With DFT-HSE06, we obtain for monoclinic Mg3ZnMo4O16 (space group C2) a conventional cell volume of 522.5 Å³ and a number of formula units Z of 2.

With DFT-r2SCAN, we obtain for triclinic ScTiPt2 (space group P-1) a conventional cell volume of 274.2 Å³ and a number of atoms in the cell of 16.

Calculations on monoclinic BaCaFeN2 (space group C2/m) with DFT-r2SCAN (remark: not the ground state) yield a conventional cell volume of 393.9 Å³, a number of formula units Z of 4 and a volume per atom of 19.70 Å³.

With DFT-PBEsol, we obtain for monoclinic GaAl7As4Sb4 (space group Cm) a conventional cell volume (32 atoms) of 829.1 Å³.

With DFT-r2SCAN, we obtain for cubic MnCoRhAs (space group F-43m) a conventional cell volume (16 atoms) of 212.0 Å³.

Calculations on orthorhombic Rb2CdI3Cl (space group Immm) with DFT-PBEsol yield a conventional cell volume of 556.4 Å³ and a number of atoms in the cell of 14.

Calculations on trigonal Ca14Ac7P6NI28 (space group P3) with DFT-r2SCAN yield a conventional cell volume of 2226 Å³ and a number of formula units Z of 1.

With DFT-HSE06, we obtain for tetragonal TiSn2O6 (space group P42/mnm) a conventional cell volume (18 atoms) of 206.1 Å³.

Calculations on orthorhombic GaAlAsSb (space group Pmm2) with DFT-r2SCAN yield a conventional cell volume of 103.7 Å³ and a number of atoms in the cell of 4.

With r2SCAN+rVV10, we obtain for trigonal Ca2In4As3P (space group P3m1) a conventional cell volume of 259.6 Å³ and a number of formula units Z of 1.

Calculations on trigonal In2SeS (space group P-3m1) with PBE+D3(BJ) yield a conventional cell volume of 223.1 Å³ and a number of formula units Z of 2.

Calculations on Ba3Sb2S7 (space group P1) with r2SCAN+rVV10 yield a conventional cell volume (Z = 1) of 370.1 Å³.

Calculations on monoclinic Al4TiO8 (space group C2/m) with DFT-r2SCAN yield a conventional cell volume of 264.4 Å³, a number of atoms in the cell of 26 and a volume per atom of 10.17 Å³.

Calculations on Cd3Zn3S5Se (space group P3m1) with PET-OMAD-S (machine-learned potential) yield a conventional cell volume of 269.2 Å³ and a number of atoms in the cell of 12.

With DFT-PBEsol, we obtain for ZrPd (space group Cmcm) a conventional cell volume of 148.0 Å³ and a number of atoms in the cell of 8.

With GFN1-xTB (tight binding), we obtain for Ga4PAs3 (space group R3m) a conventional cell volume (hexagonal axes) of 566.5 Å³ and a number of atoms in the cell of 24.